First-principles data

NH4PCl4 [P1, no. 1]
functional: r2SCAN+D4
net moment per formula unit: 0.00 μB

MgTiN2 [R-3m, no. 166]
functional: HSEsol
net moment per formula unit: 0.00 μB

MgSi2O5 [Pnna, no. 52]
functional: r2SCAN
net moment per formula unit: 0.00 μB

Fe2Ta2Te5Se [Pm]
functional: r2SCAN+D3(BJ)
remark: another spin order may be lower
net moment per formula unit: 4.71 μB

LiMg2InTe4 [I-4, no. 82]
functional: HSE06+D3
net moment per formula unit: 0.00 μB

LaTaO4 [P21, no. 4]
functional: HSE06
net moment per formula unit: 0.00 μB

Zr3TiSb5 [P63/mcm, no. 193]
functional: r2SCAN
net moment per formula unit: 0.00 μB

Ba2BiNbO6 [I4/m, no. 87]
functional: r2SCAN
net moment per formula unit: 0.00 μB